[DFT-r2SCAN] AcPdSbH (space group P3m1): absorptive part of the interband relative permittivity at 3 eV = 9.5, absorptive part of the interband relative permittivity at 5 eV = 8.1